Zr4SbN2S (P-6m2)
functional: r²SCAN
enthalpy of formation: -1.53 eV/atom

ScTiCu4Zn2 (P4/mmm)
functional: r²SCAN
enthalpy of formation: -0.23 eV/atom

Mn4AlSnGe (P3m1)
functional: r²SCAN
enthalpy of formation: -0.11 eV/atom

TaNb2Co9 (R-3m)
functional: r²SCAN
enthalpy of formation: -0.04 eV/atom

Sr2CaGeN (P4/mmm)
functional: r2SCAN+rVV10
enthalpy of formation: -0.76 eV/atom

Ba2Zn(PO4)2 (C2/m)
functional: r²SCAN
enthalpy of formation: -2.79 eV/atom

Bi2Si2O7 (C2/m)
functional: LDA
remark: doubtful: it includes the strain energy of another functional's geometry
enthalpy of formation: -2.35 eV/atom

Sr2PtZn (P4/mmm)
functional: MS-B86bl
enthalpy of formation: -0.34 eV/atom

YbRuIn2 (Cmcm)
functional: MACE-MPA-0 (machine-learned potential)
enthalpy of formation: -0.30 eV/atom

CsBaNpO4 (I4mm)
functional: r2SCAN+U
enthalpy of formation: -2.96 eV/atom

Sc2Cu4Ga3 (Cmce)
functional: r²SCAN
enthalpy of formation: -0.36 eV/atom

CsAg2LaBr6 (C2/m)
functional: r2SCAN+rVV10
enthalpy of formation: -1.43 eV/atom

CaCdAl4Ge2 (R-3m)
functional: BEEF-vdW
enthalpy of formation: -0.07 eV/atom

Y3Sb5O12 (I-43m)
functional: r²SCAN
enthalpy of formation: -2.41 eV/atom

LiIrGe2O6 (R3)
functional: MACE-MPA-0 (machine-learned potential)
enthalpy of formation: -1.46 eV/atom

BaHfAs2 (R-3m)
functional: LDA
enthalpy of formation: -1.09 eV/atom